First-principles data

formula; symmetry; functional; bulk resistivity times mean free path along the axis where the product is largest [×10⁻¹⁶ Ω m²]
InPd2Mg; No. 123; r2SCAN meta-GGA; 9.45